Computed values

With PBEsol, we obtain for Sc5Ge2Te2 in Cmce a density of 5.48 g/cm³, an energy above competing phases of -5 meV/atom and a states at Fermi level of 0.87 per eV per atom.
With r²SCAN, we obtain for Rh4Cu3Ge in I4/mmm a site moments (Rh) of 0.36 μB.
With r2SCAN+U, we obtain for In2NpBr4Cl2 in C2/m a magnetisation of 0.11 T.
With r²SCAN, we obtain for RhZn2 in Fddd an absorption of a small sphere in water (400 to 700 nm) of 18 μm²/μm³ and an absorption of a small sphere in water (700 to 1350 nm) of 6.0 μm²/μm³.
Calculations on the (100) surface of Ba2HgSbBi in Cmc21 (7.4 Å film) with PBEsol yield a theoretical smallest direct gap of 0.585 eV.
With HSE06, we obtain for TiSn2O6 in P42/mnm a theoretical band gap of 3.5 eV.
Calculations on LiAcPuO6 in P312 with r2SCAN shifted to the HSE06 gap yield a theoretical onset above band gap of 0.06 eV, an onset of direct absorption at 10 per μm of 3.33 eV, a direct absorption at 589 nm of 0.00 per μm and an efficiency of an ideal solar cell 0.5 μm thick by direct absorption of 17.7 %.
Calculations on HfZnIn2 in P4/mmm with r²SCAN yield a quadrupole coupling size (Zn) of 14.2 MHz, a highest NQR line (Zn) of 4.27 MHz, a field gradient Vzz (In) of 14.6 ×10²¹ V/m², a field gradient's asymmetry (In) of 0.19, a quadrupole coupling size (In) of 273 MHz and a highest NQR line (In) of 45.4 MHz.